First-principles data

| Formula | Space group | Theory | Remark | Result |
|---|---|---|---|---|
| ordered Zr0.5Ti0.5Ni3 | Cmmm, No. 65 | SevenNet-0 (machine-learned potential) | - | volume of the conventional unit cell (16 atoms) 200.5 Å³; volume per atom 12.53 Å³ |
| Mg3Se2Te | Imm2, No. 44 | HSE | - | volume of the conventional unit cell 342.3 Å³; number of atoms in the cell 12 |
| Be5B | P63/mmc, No. 194 | r²SCAN | - | volume of the conventional unit cell (12 atoms) 90.96 Å³ |
| Cs6AgAuS2 | P-6m2, No. 187 | HSE | - | volume of the conventional unit cell 566.3 Å³; number of formula units Z 1; volume per atom 56.63 Å³ |
| SrTe3 | P-421m, No. 113 | DFT-LDA | - | volume of the conventional unit cell 243.4 Å³; number of formula units Z 2; volume per atom 30.42 Å³ |
| Au2ZnIn | P21/m | r²SCAN | - | volume of the conventional unit cell 150.6 Å³; number of formula units Z 2 |
| CuTiO2 | Cmcm, No. 63 | r²SCAN+U | - | volume of the conventional unit cell (64 atoms) 755.8 Å³; volume per atom 11.81 Å³ |
| H2CdO2 | P3m1, No. 156 | DFT-LDA | - | volume of the conventional unit cell (5 atoms) 48.70 Å³; volume per atom 9.740 Å³ |
| SrI2 | Fm-3m, No. 225 | SevenNet-0 (machine-learned potential) | - | volume of the conventional unit cell (12 atoms) 524.5 Å³ |
| ordered Ga0.5Al0.5Sb | P3m1, No. 156 | GGA-PBEsol | - | volume of the conventional unit cell (4 atoms) 115.1 Å³ |
| La3YO | Pm-3m, No. 221 | GGA-PBEsol | - | volume of the conventional unit cell (5 atoms) 132.2 Å³ |
| ordered Sc0.25Ga0.5Al0.25N | P3m1, No. 156 | PET-OMat-S (machine-learned potential) | - | volume of the conventional unit cell (8 atoms) 97.45 Å³ |
| BaPd3Sb2 | C2/m, No. 12 | r²SCAN+rVV10 | - | volume of the conventional unit cell 555.6 Å³; number of formula units Z 4 |
| NiAs-type VS | P63/mmc, No. 194 | SevenNet-0 (machine-learned potential) | - | volume of the conventional unit cell 53.17 Å³; number of atoms in the cell 4; volume per atom 13.29 Å³ |
| RbIBr2 | P63/mmc, No. 194 | GGA-PBEsol | - | volume of the conventional unit cell 424.8 Å³; number of atoms in the cell 8 |
| MnTiN2 | Pna21, No. 33 | HSE | - | volume of the conventional unit cell (16 atoms) 198.7 Å³; volume per atom 12.42 Å³ |
| TiAuGa2 | P4/mmm, No. 123 | r²SCAN | - | volume of the conventional unit cell 63.54 Å³; number of formula units Z 1; volume per atom 15.89 Å³ |
| SnGe3O8 | Immm, No. 71 | HSE | - | volume of the conventional unit cell 239.1 Å³; number of formula units Z 2 |
| ordered ZrTaSi1.5Ge0.5 | Pm, No. 6 | GGA-PBE | - | volume of the conventional unit cell 138.9 Å³; number of atoms in the cell 8 |
| TiVC2 | R-3m, No. 166 | GGA-PBEsol | - | volume of the conventional unit cell (hexagonal axes) 111.9 Å³; number of formula units Z 3 |
| Ba2OTe | P4/nmm | HSE | - | volume of the conventional unit cell 257.0 Å³; number of atoms in the cell 8 |
| YTeI | P4/nmm, No. 129 | r²SCAN | - | volume of the conventional unit cell 192.6 Å³; number of formula units Z 2 |
| Rh3AgGa2 | P2/m, No. 10 | GGA-PBEsol | doubtful: it relaxed to a cell whose proportions differ from the given one's by over 8% | volume of the conventional unit cell 83.85 Å³; number of formula units Z 1 |
| TlBiS | C2/m, No. 12 | rev-vdW-DF2 | - | volume of the conventional unit cell (12 atoms) 337.9 Å³ |
| C3H20Cl2N2O5Pt | P-1, No. 2 | HSE06+D3(BJ) | doubtful: the cell isn't fully relaxed | volume of the conventional unit cell 597.1 Å³; number of formula units Z 2 |
| MgCu2Se2 | P-3m1 | r²SCAN | - | volume of the conventional unit cell (Z = 1) 88.88 Å³; volume per atom 17.78 Å³ |
| β-Ti | - | MEAM (force field) | - | volume of the conventional unit cell 34.84 Å³; number of atoms in the cell 2 |
| MgPtZn | Amm2, No. 38 | r²SCAN+SOC | - | volume of the conventional unit cell 181.4 Å³; number of atoms in the cell 12 |
| Rb2KTlCl4 | P2/m, No. 10 | HSE | - | volume of the conventional unit cell 280.5 Å³; number of formula units Z 1; volume per atom 35.07 Å³ |
| PbSiGe2 | P-4m2, No. 115 | GGA-PBEsol | - | volume of the conventional unit cell 103.3 Å³; number of atoms in the cell 4 |
| B33 CuZr | - | r²SCAN | - | volume of the conventional unit cell 139.3 Å³; number of atoms in the cell 8 |
| BaTiP2O8 | P-3m1, No. 164 | r²SCAN+D3(BJ)-ATM | - | volume of the conventional unit cell (12 atoms) 167.6 Å³ |